[r2SCAN+rVV10] Hf₂Ti₃BN₄ (C2/m), partner: MgO(001): work of adhesion to MgO(001) by r2SCAN+rVV10 = 2.33 J/m²